According to r2SCAN meta-GGA, orthorhombic AlCa2GaO5 in Ima2, #46 has a conduction-band density-of-states effective mass of 0.46 m0, a Nc at 300 K of 7.9e+18 cm^-3, an energy of the next conduction band above the lowest one of 2.30 eV, a hole effective mass of 1.4 m0, a hole density-of-states effective mass of 3.0 m0 and a valence-band effective DOS at 300 K of 1.3e+20 cm^-3.
According to HSE06 hybrid DFT, monoclinic GaIn3S2Se2 in Pm, #6 has a computed VBM–CBM gap of 1.59 eV.